tetragonal Ti<sub>3</sub>NiRh<sub>2</sub> (P4/mmm, no. 123) by PET-OMat-S (machine-learned potential) → cell volume V 86.95 Å³, number of formula units Z 1
orthorhombic BaCa<sub>2</sub>Ti<sub>3</sub>F<sub>18</sub> (Immm, no. 71) by r2SCAN → unit-cell volume 916.3 Å³, number of atoms in the cell 48
orthorhombic AlNbO<sub>4</sub> (Cmcm, no. 63) by r2SCAN → cell volume V (24 atoms) 281.7 Å³
rhombohedral In<sub>3</sub>Ga<sub>2</sub>Sb<sub>5</sub> (R3m, no. 160) by PBEsol → unit cell volume (hexagonal axes) 966.8 Å³, number of formula units Z 3
tetragonal Sc<sub>2</sub>ZrPd<sub>3</sub> (P4/mmm, no. 123) by PBEsol → cell volume (6 atoms) 105.2 Å³
Cu3Te4Cl4 (Cmce) by optB86b-vdW → cell volume 1138 Å³, number of formula units Z 4
tetragonal MgZr<sub>4</sub>Co<sub>5</sub> (P4/mmm, no. 123) by LDA (remark: doubtful) → volume of the unit cell 146.1 Å³, number of formula units Z 1
orthorhombic Sn<sub>3</sub>MoO<sub>8</sub> (Immm, no. 71) by PET-OMat-S (machine-learned potential) → cell volume 298.5 Å³, number of formula units Z 2